- Mg₂VBr₆ in C2/m: r2SCAN+D3(BJ) (remark: other calculations of this phase find no net moment) total spin moment per formula unit 3.00 μB
- U₄O₁₁ in Cmmm: r2SCAN+U total spin moment per formula unit 0.00 μB
- WRu₇ in P-6m2: r2SCAN total spin moment per formula unit 0.00 μB
- Mg₂MoInO₆ in R3: HSE06 (remark: another spin order may be lower) total spin moment per formula unit 1.0 μB
- TiCo₄Pt in F-43m: revTPSS (remark: doubtful) total spin moment per formula unit 5.81 μB
- Pd2AgAu in R3m: r2SCAN total spin moment per formula unit 0.00 μB
- Ti₃O₅F in P-1: r2SCAN+U total spin moment per formula unit 1.00 μB
- perovskite CaHfO₃: HSE06 total spin moment per formula unit 0.00 μB
- Rb2NiOs3O12 in C2: r2SCAN total spin moment per formula unit 0.00 μB
- BaTiN₂ in P4/nmm: r2SCAN total spin moment per formula unit 0.00 μB
- NaLiMn₃O₆ in C2: HSEsol (remark: another spin order may be lower) total spin moment per formula unit 5.00 μB
- Cs₂NaYBi₂ in Ibam: PBE total spin moment per formula unit 0.00 μB
- FeIrCo₁₂ in R-3: LDA (remark: another spin order may be lower) total spin moment per formula unit 20.61 μB
- Rb₂AgVSe₄ in Ibam: r2SCAN+rVV10 total spin moment per formula unit 0.00 μB
- Ta₂O₂N in P-6c2: r2SCAN total spin moment per formula unit 0.00 μB
- Ti₂VB₄C in R-3m: r2SCAN total spin moment per formula unit 0.00 μB
- K3NiCl5 in P63/mcm: r2SCAN+U (remark: the magnetic order is undecided) total spin moment per formula unit 2.00 μB
- Ni₃Ag in Pmm2: r2SCAN (remark: another spin order may be lower) total spin moment per formula unit 2.01 μB
- ZrNbO₄ in C2/m: r2SCAN+rVV10 total spin moment per formula unit 0.00 μB
- MnFe₂Ni₉ in P-3m1: PBEsol total spin moment per formula unit 14.15 μB
- MnCoIr₂ in P4/mmm: r2SCAN total spin moment per formula unit 0.43 μB
- Bi3FeO6 in Cmc21: r2SCAN+U total spin moment per formula unit 0.00 μB
- Gd₃Ni₆Al₂ in Im-3m: PBE+U total spin moment per formula unit 22.31 μB
- ScNbSi₂ in P2₁/m: r2SCAN total spin moment per formula unit 0.00 μB
- CrGeO₄ in I4₁md: r2SCAN+rVV10 total spin moment per formula unit 2.00 μB
- Y₄TeS₅ in C2/m: r2SCAN total spin moment per formula unit 0.00 μB
- MnTi₂F₉ in Cc: r2SCAN+U (remark: the magnetic order is undecided) total spin moment per formula unit 6.0 μB
- Ti4CrSi3 in I4/mcm: r2SCAN total spin moment per formula unit 0.00 μB
- vacancy-ordered double perovskite Rb2TeCl6 in Fm-3m: PBE total spin moment per formula unit 0.00 μB
- TbMoFe₁₁ in Imm2: r2SCAN (remark: 4f moments left out) total spin moment per formula unit 26.05 μB
- K₂BaMo₂O₈ in R-3m: r2SCAN total spin moment per formula unit 0.00 μB
- MgBeB₄C₄ in Cm: r2SCAN+rVV10 total spin moment per formula unit 0.00 μB